Crystal; Space group; Functional; Remark; Energy relative to the P4/nmm structure [meV/atom]
CoNi; C2/m; SCAN; doubtful: it includes the strain energy of another functional's geometry; 9.46